crystal & symmetry & method & remark & result \\
\hline
PtNiSi4 & R-3m & PET-OMAD-S (machine-learned potential) & - & cell volume V (hexagonal axes, Z = 3) 261.7 Å³; volume per atom 14.54 Å³ \\
TlPd$_2$Fe$_6$LaSb$_{24}$ & P2 & PBEsol & - & cell volume V (34 atoms) 762.6 Å³ \\
NaCs$_2$At$_3$ & P-3m1 & PET-MAD-S 1.6 (machine-learned potential) & doubtful: it relaxed to a cell whose proportions differ from the given one's by over 8% & cell volume V (6 atoms) 322.0 Å³; volume per atom 53.66 Å³ \\
InGeTe$_2$ & R-3m & HSE06 & - & cell volume V (hexagonal axes) 336.9 Å³; number of atoms in the cell 12 \\
Be$_2$Na$_2$GeSe & Pmma & r²SCAN+rVV10 & - & cell volume V 228.1 Å³; number of formula units Z 2 \\
intermetallic BaEuCu$_2$Ga$_4$ & Amm2 & HSE06 & - & cell volume V (Z = 2) 354.5 Å³ \\
Al$_2$In$_4$P$_3$SbAs$_2$ & R3 & PET-OMAD-S (machine-learned potential) & - & cell volume V (hexagonal axes) 927.4 Å³; number of formula units Z 3 \\
Tl$_2$Sb$_2$O$_9$P$_2$ & P1 & r2SCAN & - & cell volume V 281.8 Å³; number of atoms in the cell 15 \\
tetragonal copper manganese arsenide & - & r2SCAN & - & cell volume V 90.36 Å³; number of atoms in the cell 6 \\
Sr3Pt2In3 & C2/m & r2SCAN & - & cell volume V (16 atoms) 457.3 Å³; volume per atom 28.58 Å³ \\
PbSi3C2Ge2 & Fmm2 & GFN1-xTB (tight binding) & - & cell volume V (Z = 4) 570.6 Å³; volume per atom 17.83 Å³ \\
orthorhombic tridymite (silica) & C222$_1$ & PET-OMAD-S (machine-learned potential) & - & cell volume V 368.4 Å³; number of formula units Z 8; volume per atom 15.35 Å³ \\